DFT results

YNi$_{4}$Sn (No. 65) by DFT-r2SCAN → volume of the unit cell 179.9 Å³, number of formula units Z 2
FePTe (P21/c) by DFT-r2SCAN → unit cell volume (Z = 4) 199.0 Å³
YZr$_{3}$Mn$_{4}$Fe$_{16}$ (No. 215) by DFT-r2SCAN → unit cell volume 338.4 Å³, number of formula units Z 1
B$_{2}$Se$_{2}$S (No. 63) by vdW-DF3-opt2 → conventional cell volume 395.6 Å³, number of atoms in the cell 20, volume per atom 19.78 Å³
Nd$_{2}$Pd$_{3}$Sb$_{4}$ (No. 51) by r²SCAN+rVV10 → cell volume V (Z = 2) 417.2 Å³, volume per atom 23.18 Å³
TaMoB2 (P21/m) by DFT-r2SCAN → cell volume 86.08 Å³, number of atoms in the cell 8, volume per atom 10.76 Å³
AgSbS2 (R-3m) by PBE+D3(BJ) → unit-cell volume (hexagonal axes, 12 atoms) 250.3 Å³, volume per atom 20.86 Å³
VSeBr (No. 11) by PET-OMat-S+D3(BJ) (machine-learned potential) → volume of the conventional unit cell 133.1 Å³, number of atoms in the cell 6
MnFeNi2 (I-4m2) by MACE-MPA-0 (machine-learned potential) → conventional cell volume 93.12 Å³, number of atoms in the cell 8, volume per atom 11.64 Å³
VCuAl (No. 129) by PET-OMat-S (machine-learned potential) → unit cell volume 81.23 Å³, number of atoms in the cell 6
KrCl$_{2}$ (No. 136) by BEEF-vdW → unit cell volume 294.7 Å³, number of atoms in the cell 6
TaNO (No. 12) by MACE-MPA-0 (machine-learned potential) → conventional cell volume 332.7 Å³, number of atoms in the cell 24, volume per atom 13.86 Å³
SnSi3Ge4 (Pm) by DFT-PBEsol → conventional cell volume 184.0 Å³, number of formula units Z 1, volume per atom 22.99 Å³
AlAs by PW91 → unit-cell volume 188.0 Å³, number of atoms in the cell 8
Ga$_{2}$TeSe (No. 160) by DFT (LDA) → cell volume (hexagonal axes) 313.9 Å³, number of formula units Z 3
NbWCN (P3m1) by DFT-PBE → cell volume 43.01 Å³, number of formula units Z 1